Crystal; Space group; System; Functional; Result
Cu2BeSnTe4; I-4, No. 82; at T = 600 K; r²SCAN+rVV10; "phonon thermal conductivity (κ_ph) 4.1 W/(m K); lattice contribution to thermal conductivity in the isotopically pure limit 4.1 W/(m K); phonon thermal conductivity κ_ph in grains of size 100 nm 2.4 W/(m K); phonon thermal diffusivity 2.7 mm²/s; volumetric heat capacity at constant volume 1.53 MJ/(m³ K); heat-capacity-weighted relative anharmonic linewidth (% of phonon frequency) 3.2"
monoclinic Dy2O3; C2/m, No. 12; at T = 300 K; r²SCAN; "phonon thermal conductivity (κ_ph) 3.8 W/(m K); lattice contribution to thermal conductivity in the isotopically pure limit 3.8 W/(m K); phonon thermal conductivity κ_ph in grains of size 100 nm 2.7 W/(m K); phonon thermal diffusivity 1.5 mm²/s; volumetric heat capacity at constant volume 2.48 MJ/(m³ K); heat-capacity-weighted relative anharmonic linewidth (% of phonon frequency) 4.0"
KSmS2; R-3m, No. 166; at T = 300 K; r²SCAN+rVV10; "κ_L,a 5.6 W/(m K); lattice thermal conductivity along the b axis 5.6 W/(m K); lattice thermal conductivity κ_l in the c direction 2.8 W/(m K)"
MgHgS2; I-42d, No. 122; at T = 300 K; r²SCAN; "phonon thermal conductivity (κ_ph) 1.2 W/(m K); lattice contribution to thermal conductivity in the isotopically pure limit 1.2 W/(m K); phonon thermal conductivity κ_ph in grains of size 100 nm 0.84 W/(m K); phonon thermal diffusivity 0.75 mm²/s; volumetric heat capacity at constant volume 1.55 MJ/(m³ K); heat-capacity-weighted relative anharmonic linewidth (% of phonon frequency) 4.0"
Ag2AlBS4; I-4, No. 82; at T = 300 K; r²SCAN; "κ_L,a 1.3 W/(m K); lattice thermal conductivity along the b axis 1.3 W/(m K); lattice thermal conductivity κ_l in the c direction 1.1 W/(m K)"
Gd5O4(SeO3)2Br3; C2/m; at 300 K; r²SCAN; "phonon thermal conductivity (κ_ph) 0.98 W/(m K); lattice contribution to thermal conductivity in the isotopically pure limit 0.98 W/(m K); phonon thermal conductivity κ_ph in grains of size 100 nm 0.90 W/(m K); phonon thermal diffusivity 0.49 mm²/s; volumetric heat capacity at constant volume 1.99 MJ/(m³ K); heat-capacity-weighted relative anharmonic linewidth (% of phonon frequency) 6.7"
RhO(OH); Pmn21; at 600 K; r²SCAN; "κ_L,a 57 W/(m K); lattice thermal conductivity along the b axis 34 W/(m K); lattice thermal conductivity κ_l in the c direction 29 W/(m K)"
GaSiAsS; P3m1, No. 156; at T = 300 K; r²SCAN+rVV10; "phonon thermal conductivity (κ_ph) 31 W/(m K); lattice contribution to thermal conductivity in the isotopically pure limit 33 W/(m K); phonon thermal conductivity κ_ph in grains of size 100 nm 13 W/(m K); phonon thermal diffusivity 19 mm²/s; volumetric heat capacity at constant volume 1.63 MJ/(m³ K); heat-capacity-weighted relative anharmonic linewidth (% of phonon frequency) 0.51"
Pt2SeS3; C2/m; at 600 K; r²SCAN+rVV10; "phonon thermal conductivity (κ_ph) 29 W/(m K); lattice contribution to thermal conductivity in the isotopically pure limit 30 W/(m K); phonon thermal conductivity κ_ph in grains of size 100 nm 14 W/(m K); phonon thermal diffusivity 15 mm²/s; volumetric heat capacity at constant volume 1.94 MJ/(m³ K); heat-capacity-weighted relative anharmonic linewidth (% of phonon frequency) 0.83"
In2TeS4; I4/m, No. 87; at T = 300 K; r²SCAN+rVV10; "κ_L,a 3.9 W/(m K); lattice thermal conductivity along the b axis 3.9 W/(m K); lattice thermal conductivity κ_l in the c direction 4.5 W/(m K)"
BaNdCuO2(BO3); P4bm, No. 100; at T = 300 K; r²SCAN; "κ_L,a 4.2 W/(m K); lattice thermal conductivity along the b axis 4.2 W/(m K); lattice thermal conductivity κ_l in the c direction 1.8 W/(m K)"
kyanite-type Al2GeO5; -; at T = 300 K; r²SCAN; "phonon thermal conductivity (κ_ph) 22 W/(m K); lattice contribution to thermal conductivity in the isotopically pure limit 22 W/(m K); phonon thermal conductivity κ_ph in grains of size 100 nm 10 W/(m K); phonon thermal diffusivity 7.7 mm²/s; volumetric heat capacity at constant volume 2.80 MJ/(m³ K); heat-capacity-weighted relative anharmonic linewidth (% of phonon frequency) 0.81"